Simulation summary

Crystal & Space group & Case & Theory & Result \\
\hline
Y$_{2}$ScSn$_{2}$ & No. 127 & - & r2SCAN & ΔE$_{f}$ -0.79 eV/atom \\
Sr$_{2}$LaCu$_{9}$ & No. 166 & - & r2SCAN & La quadrupolar coupling constant C$_{Q}$ (absolute value) 73.4 MHz; La NQR frequency ν$_{NQR}$ (highest line) 15.7 MHz \\
Ba6PdN & C2/m & neutral Ba vacancy (14-fold site), 32-atom cell, from the pure elements & PET-MAD-S 1.6 (machine-learned potential) & E$_{form}$ 1.00 eV \\
AgMgInF$_{6}$ & No. 102 & - & r2SCAN & D$_{calc}$ 4.80 g/cc \\
Ag$_{2}$GaAlSe$_{4}$ & No. 82 & V$_{Se}$ & r²SCAN+rVV10 with HSE06 band edges & no. of unpaired electrons for defect charge +2 0.00; no. of unpaired electrons for defect charge 0 0.00; no. of unpaired electrons for defect charge -1 1 \\
CaRu$_{2}$ & No. 194 & - & r2SCAN & cell volume per atom 17.6 Å3/atom \\
Y$_{12}$Fe$_{6}$Bi & No. 204 & - & r²SCAN + spin-orbit coupling & orbital moment per Y atom (M ∥ a) -0.003 μ_B; orbital moment per Fe atom (M ∥ a) 0.041 μ_B \\
Ru5Al4Sn & P4/mmm & - & r2SCAN & product of resistivity and electron mean free path along the least favourable axis 10.6 ×10⁻¹⁶ Ω m² \\